Within DFT (r2SCAN), BaAu2ZnSn (space group #119) is found to have a bulk modulus B0 of 66 GPa. SrAg2Au4 (space group #139) was studied in DFT (r2SCAN), where its bulk modulus B0 equals 94 GPa. Hf4FeC3 (space group #194) was studied in DFT (r2SCAN), where its bulk modulus B0 equals 170 GPa. Within DFT (r2SCAN), Gd2ZrO5 (space group #63) is found to have a bulk modulus B0 of 145 GPa. BaAs2P (space group C2/m) was studied in DFT (PBEsol), where its bulk modulus B0 equals 43 GPa. Y5CuTe4 (space group #87) was studied in r2SCAN+rVV10, where its bulk modulus B0 equals 62 GPa. Mg4In7Bi (space group #12) was studied in DFT (r2SCAN), where its bulk modulus B0 equals 42 GPa. Hf2Si (space group Fddd) was studied in DFT (r2SCAN), where its bulk modulus B0 equals 147 GPa.